| compound | symmetry | case | method | surface energy σ [J/m^2] |
|---|---|---|---|---|
| Zr2Ni7 (11-2) | C2/m | spin polarization neglected | DFT-r2SCAN | 2.53 |